{"formula": "cubic calcium fluoride", "xc": "HSE06+BSE", "lowest direct exciton binding energy [eV]": 1.317, "E_X (lowest bright state) [eV]": 8.325, "n(589 nm) with excitonic effects": 1.576, "lab value": "exciton binding energy = 1 eV (single crystal, from exciton peak to conduction band bottom, spectra accuracy about 0.6 eV, X-ray emission/quantum yield spectra), refractive index = 1.4 (average value)"}
{"formula": "magnesium cyanamide", "sg": "R-3m", "case": "uniaxially strained by -3% along [0001], zero transverse strain", "xc": "G0W0+BSE", "lowest direct exciton binding energy [eV]": 1.133, "n(589 nm) with excitonic effects": 1.915}
{"formula": "M'-lutetium tantalate", "sg": "P2/c", "case": "(100) biaxial strain, ε_∥ = +2.4%, ε_⊥ = 0", "xc": "HSE06+BSE", "remark": "doubtful", "lowest direct exciton binding energy [eV]": 1.058, "E_X (lowest bright state) [eV]": 5.040, "n(589 nm) with excitonic effects": 2.183}
{"formula": "CH4N2Se", "sg": "Pmc2_1", "xc": "G0W0+BSE", "lowest direct exciton binding energy [eV]": 1.244, "E_X (lowest bright state) [eV]": 4.904, "n(589 nm) with excitonic effects": 1.800}
{"formula": "sodium lithium beryllium sulfide NaLi3Be2S4", "sg": "Cm", "xc": "HSE06+BSE", "lowest direct exciton binding energy [eV]": 0.538, "E_X (lowest bright state) [eV]": 4.692, "n(589 nm) with excitonic effects": 2.291}
{"formula": "calcium scandium zirconium oxide CaSc2ZrO6", "sg": "R3", "xc": "HSE06+BSE", "lowest direct exciton binding energy [eV]": 0.909, "E_X (lowest bright state) [eV]": 5.312, "n(589 nm) with excitonic effects": 2.131}
{"formula": "hexagonal LiO", "sg": "P63/mmc", "case": "+2% biaxial strain in the (11-20) plane, other dimensions held", "xc": "HSE06+BSE", "lowest direct exciton binding energy [eV]": 2.567}
{"formula": "Li6H2ClF3", "sg": "Cm", "xc": "HSE06+BSE", "lowest direct exciton binding energy [eV]": 0.849, "E_X (lowest bright state) [eV]": 4.660, "n(589 nm) with excitonic effects": 1.797}